Computed values

r²SCAN with HSE06 band edges run on orthorhombic CaZrO3 (space group Pnma, no. 62), missing O atom, 4c site (0.46, 0.25, 0.61), most favorable growth conditions for this defect (remark: further charges may be stable) finished: energy of defect formation with the Fermi level at the gap centre = -1.15 eV
r2SCAN meta-GGA run on Y5Ru4Ag (space group P4/mmm, no. 123) finished: unscreened Drude plasma energy = 4.99 eV, minimum Drude plasma frequency over polarization directions = 4.80 eV, lowest plasmon energy = 11.61 eV, quasi-static Q_LSPR (−ε_1/ε_2) at 633 nm = 0.09, solar absorptance of an opaque sample = 41 %, luminous transmittance of a 10 nm thick film = 34 %
r2SCAN meta-GGA run on AgAsS (space group Pnma, no. 62) finished: electron band mass = 0.29 m_e
vdW-DF-cx run on Ga2AlB2Sb5 (space group R3m) finished: mean atomic volume = 24.9 Å3/atom
r²SCAN+rVV10 run on ordered CdPbAs1.5P0.5 (space group C2, no. 5) finished: volumetric mass density = 6.46 g/cm³, E_compound − E_competing phases = 133 meV per atom, cohesive energy = 2.71 eV/atom, DOS(E_F) = 0.00 per eV per atom
r²SCAN+rVV10 run on Cs2PbTe2 (space group Ibam) (remark: doubtful: it includes the strain energy of another functional's geometry) finished: ΔH_f = -0.96 eV/atom
GGA-PBEsol run on Ta15Ru (space group Pm-3m, no. 221) finished: electronic density of states near the Fermi level (within about 0.4 eV) = 1.150 states/eV per atom
r²SCAN+rVV10 shifted to the HSE06 gap run on C16H30Cl4N4O2U (space group P-1, no. 2) finished: refractive index at 589 nm nearly normal to the bc plane = 1.62, refractive index n at 27° from [010] (λ = 589 nm) = 1.70, refractive index at 42° from [001] at a wavelength of 589 nm = 1.73
r²SCAN+rVV10 run on Cu3In3SiSe8 (space group P-4, no. 81) finished: in-plane electron effective mass m*_ab = 0.11 m_e, electron effective mass along [001] = 0.18 m_e
rev-vdW-DF2 run on Pd2CuAl (space group I4/mmm, no. 139), (100) facet, 12.0 Å thick layer finished: calculated electronic band gap = 0.00 eV
r2SCAN meta-GGA run on CoIr2 (space group Cmcm, no. 63) finished: electric field gradient V_zz at Co = 3.13 ×10²¹ V/m², EFG asymmetry parameter η at the Co site = 0.50, modulus of the cobalt nuclear quadrupole coupling e²Qq/h = 31.8 MHz, highest pure quadrupole resonance frequency of cobalt = 6.63 MHz
r²SCAN+rVV10 run on Pm-3m PrHg(110) on Fm-3m Cu(110), fit 4 finished: work of separation per unit area = 2.44 J/m², shortest nearest-neighbour distance across the interface = 2.59 Å, Φ(PrHg) − Φ(Cu) = -1.11 eV
r²SCAN+rVV10 run on TlICl5 (space group C2/c, no. 15) finished: mean atomic volume = 30.2 Å3/atom
r2SCAN meta-GGA run on RuPd4Zn5 (space group Pmmm, no. 47) finished: ΔH_f = -0.46 eV/atom
PET-OMat-S (machine-learned potential) run on Ta2VN3 (space group P-62c, no. 190) finished: lowest Γ-point phonon frequency excluding acoustic modes (imaginary reported as negative) = 152.6 cm-1
r²SCAN+U and HSE06 run on CsFe(SO4)2 (space group P-3, no. 147) finished: ε_s = 7.7